Simulation summary

| Compound | Symmetry | System | Functional | Remark | Result | measured |
|---|---|---|---|---|---|---|
| B₂AsSb | #160 | on the lattice of B2PSb | HSE | - | calculated band-gap energy 1.09 eV | - |
| Al₂NP | #160 | - | PBE0 | - | average volume per atom 15.0 Å^3/atom | - |
| SrCaNi4Sn2 | P-6m2 | Zn substituting for Sn, 12.5% Zn | GGA-PBEsol | - | electronic DOS in a window of about ±0.4 eV centered on the Fermi energy 0.658 states/eV per atom | - |
| Pt2PdFe3 | P3m1 | - | GGA-PBEsol | without LO-TO splitting | highest Γ-point phonon frequency 267 cm-1 | - |
| Fr₂LiInSb₂ | #72 | - | r2SCAN+rVV10 | - | n(In 5s) per atom summed over filled states 1.1; band center ε_5s − E_VBM of occupied In states -5.57 eV; n(In 5p) per atom summed over filled states 1.9; n(Sb 5s) per atom summed over filled states 1.7; band center ε_5s − E_VBM of occupied Sb states -8.41 eV; n(Sb 5p) per atom summed over filled states 4.2 | - |
| Ba₂LaAg₅Se₆ | #12 | - | r2SCAN with spin–orbit coupling | - | S_undoped(900 K) with DOS scattering -481 μV/K | - |
| Cu₆SnWS₈ | #216 | at 300 K | r²SCAN | - | third-order force as a percentage of the second-order force for classical thermal displacements 20; four-phonon percentage of the total scattering rate of heat-carrying phonons 14; tunnelling contribution as a percentage of thermal conductivity 3 | - |
| Zr₂P₃NO₁₃ | #9 | - | HSE | - | calculated min. direct gap 3.02 eV; calculated electronic band gap Eg with SOC included 3.01 eV | - |
| CeOs₄P₁₂ | #204 | - | GGA-PBEsol | - | Ce spin magnetic moment ms 0.00 μ_B | - |
| AgTaS₃ | #63 | - | r²SCAN | - | crystal density 6.87 g/cm^3; E_compound − E_competing phases 12 meV atom⁻¹; E_coh 4.71 eV/atom; density of states at the Fermi level 0.01 per eV per atom | AgTaS3 (phase not stated): density = 6.82 g/cm³ (orthorhombic, layered) |
| Sr₂RhIrGa₄ | #38 | - | r²SCAN | - | real permittivity ε′ at 633 nm -7.9; optical dielectric constant (imaginary part, 633 nm) 11 | - |
| GaAl5N6 | P3m1 | -2% uniaxial strain along [0001] | GGA-PBEsol | - | frequency of the lowest Γ-point optical mode (negative values denote imaginary frequencies) 97.01 cm-1; directionally averaged lattice thermal conductivity κL at 300 K 134.4 W/m-K; 300 K lattice thermal conductivity (LTC) transverse to the c axis 172.0 W/m-K; mean κ_lat of the monoisotopic crystal at T = 300 K 138.7 W/m-K | - |
| WC-type ZrTe | - | S dopant on a Te site (STe), 1 in 18 | r²SCAN | - | unit-cell edge length a 3.789 angstrom; c 3.850 angstrom; mean dopant–neighbour distance over the 6 closest atoms 2.786 angstrom; volume change per atom -1.355 % | - |
| HfTa₂SiC₃ | #160 | - | OFR2 | - | electronic DOS in a window of about ±0.2 eV centered on the Fermi energy 0.359 states/eV per atom | - |
| Ba₂Cu₄SnGe₃ | #115 | - | r²SCAN | - | Ba 5d projected DOS at the Fermi level (states/eV per Ba atom) 0.48; Cu 3d projected DOS at the Fermi level (states/eV per Cu atom) 0.16; Sn 5s projected DOS at the Fermi level (states/eV per Sn atom) 0.067; Sn 5p projected DOS at the Fermi level (states/eV per Sn atom) 0.43; Ge 4s projected DOS at the Fermi level (states/eV per Ge atom) 0.044; Ge 4p projected DOS at the Fermi level (states/eV per Ge atom) 0.62 | - |
| Nb₂Pd₉Zn | #123 | - | r²SCAN | - | plasma frequency ωp 2.16 eV; rms electron group velocity at EF 3.64 ×10⁵ m/s; ρλ 45.8 ×10⁻¹⁶ Ω m²; lowest free-carrier plasma energy 1.77 eV; plasma frequency along the direction where it is highest 2.32 eV; ρλ product along the best axis 38.0 ×10⁻¹⁶ Ω m² | - |
| LaScO₃/La₀.₅Y₀.₅In₀.₂₅Lu₀.₇₅O₃ heterostructure grown on La₀.₅Y₀.₅In₀.₂₅Lu₀.₇₅O₃(001) | - | - | a dielectric-dependent hybrid with spin–orbit coupling | - | valence band offset of the first layer with respect to the second layer -0.258 eV; calculated band gap of the first layer 6.086 eV; calculated band gap of the second layer 5.881 eV | - |
| Ti₁₀O₁₉ | #12 | - | r²SCAN | the magnetic order is undecided | largest atom-resolved magnetic moment 0.32 μ_B; saturation magnetisation μ_0M_s 0.04 T; magnitude of the spin polarization at the Fermi level 14 %; FM stabilisation energy against the most favourable competing order 0.0 meV per magnetic atom | - |
| Ag₂InGaTe₄ | #121 | mobile electrons | HSE06 with spin–orbit coupling | - | Seebeck coefficient S at T = 600 K and doping concentration 1e+18 cm⁻³ -295 μV/K; Seebeck coefficient S at T = 600 K and doping concentration 1e+19 cm⁻³ -164 μV/K; Seebeck coefficient S at T = 600 K and doping concentration 1e+20 cm⁻³ -97 μV/K | - |
| Am3SbO7 | P-1 | - | r²SCAN | - | saturation magnetisation μ_0M_s 1.33 T | - |
| Y3Co | Pnma | - | r²SCAN | - | density of states at the Fermi energy 0.98 per eV per atom | - |
| Zn₅In₂S₈ | #119 | hole carriers | r2SCAN with spin–orbit coupling | - | Seebeck coefficient S at T = 900 K and doping concentration 1e+18 cm⁻³ 763 μV/K; Seebeck coefficient S at T = 900 K and doping concentration 1e+19 cm⁻³ 564 μV/K; Seebeck coefficient S at T = 900 K and doping concentration 1e+20 cm⁻³ 367 μV/K; Seebeck coefficient S at T = 900 K and doping concentration 1e+21 cm⁻³ 175 μV/K | - |
| Nb₂Co₃NiSi₄ | #115 | - | GGA-PBEsol | without LO-TO splitting | highest Γ-point phonon frequency 556 cm-1 | - |
| HfSi2O6 | C2/c | - | r²SCAN | - | K/G 1.71; P-wave velocity VP 6.25 km s⁻¹; shear wave velocity 3.58 km s⁻¹; Debye sound velocity vD 3.98 km s⁻¹; Debye temperature (ΘD) 509 K; minimum lattice thermal conductivity 1.4 W/m-K | - |